Simulation summary

MgCdZn2TeS3 (space group Cm)
functional: r²SCAN
average electronic part of the relative permittivity: 5.552
orientationally averaged refractive index in the long-wavelength limit: 2.356

Ca2Y2AgAuSe2Te4 (space group Amm2), on the lattice of Sr2Y2AgAuSe2Te4
functional: r²SCAN
remark: doubtful
average electronic part of the relative permittivity: 8.476
orientationally averaged refractive index in the long-wavelength limit: 2.911